At the HSE06+D3 level, Ru1 S16 W7 (space group Amm2, no. 38) shows a magnetic moment of 0.00 μB/formula unit. According to PBEsol, post-perovskite NaIrO3 has a magnetic moment of 0.00 μB/formula unit. According to r2SCAN, Mg1 O1 P1 Sm1 (space group R-3m, no. 166) (remark: another spin order may be lower) has a magnetic moment of 5.00 μB/formula unit. According to r²SCAN+SOC, Cr1 Fr1 Se2 (space group R3m, no. 160) (remark: another spin order may be lower) has a magnetic moment of 3.00 μB/formula unit. According to r²SCAN+rVV10, diindium triselenide (space group I41/amd, no. 141) has a magnetic moment of 0.00 μB/formula unit. At the PBEsol+SOC level, As1 Mn1 Ru2 (space group Fm-3m, no. 225) (remark: other calculations of this phase find no net moment) shows a magnetic moment of 3.95 μB/formula unit. According to r2SCAN, D019 ZrNi3 (space group P63/mmc, no. 194) has a magnetic moment of 0.00 μB/formula unit. According to r2SCAN, As3 Li3 Mg2 Zn1 (space group P3m1, no. 156) has a magnetic moment of 0.00 μB/formula unit. At the r2SCAN level, Pr4Te3Se (space group R-3m) (remark: 4f moments left out) shows a magnetic moment of 0.00 μB/formula unit. According to r2SCAN, Al1 B3 Ga2 (space group P-1, no. 2) has a magnetic moment of 0.00 μB/formula unit. According to r2SCAN, Au1 Mg3 (space group P63cm, no. 185) has a magnetic moment of 0.00 μB/formula unit. At the LDA level, CaCuSi (space group P63/mmc) shows a magnetic moment of 0.00 μB/formula unit. At the r2SCAN level, C4 Hf3 Ta1 (space group R-3m, no. 166) shows a magnetic moment of 0.00 μB/formula unit. At the revTPSS level, Cr3 Ga1 W2 (space group P-3m1, no. 164) shows a magnetic moment of 2.87 μB/formula unit. At the PBEsol level, Co1 Fe1 Ga4 Ru2 (space group I4mm, no. 107) (remark: another spin order may be lower) shows a magnetic moment of 1.04 μB/formula unit. At the r²SCAN+rVV10 level, Cl4 Cu1 Mo1 (space group R-3, no. 148) (remark: the magnetic order is undecided) shows a magnetic moment of 0.00 μB/formula unit. At the r²SCAN+rVV10 level, β-magnesium arsenide (space group P-3m1, no. 164) shows a magnetic moment of 0.00 μB/formula unit. According to r²SCAN+rVV10, K1 Mn1 Te3 (space group P-1, no. 2) has a magnetic moment of 0.00 μB/formula unit. According to MS1, Al2 Co3 Ti1 (space group P4/mmm, no. 123) (remark: another spin order may be lower) has a magnetic moment of 1.36 μB/formula unit. At the r2SCAN level, Y3CBi (space group Cmcm) (remark: the magnetic order is undecided) shows a magnetic moment of 0.42 μB/formula unit. At the LDA level, FePt4Pd (space group P4/mmm) shows a magnetic moment of 3.29 μB/formula unit. At the r²SCAN+D4 level, (C4H8O2)(Br2)2 (space group P-1) shows a magnetic moment of 0.00 μB/formula unit. According to PBEsol, W4Fe (space group I4/m) (remark: another spin order may be lower) has a magnetic moment of 2.20 μB/formula unit. According to r2SCAN, Mo1 Os3 (space group Pm-3m, no. 221) has a magnetic moment of 0.00 μB/formula unit.